Q: What does DFT (r2SCAN) give for Y<sub>2</sub>Mg<sub>6</sub>Zr in P6/mmm?
A: The real part ε<sub>1</sub> of the complex permittivity for 633 nm light is -8.5 and the imaginary permittivity ε″ at 633 nm is 16.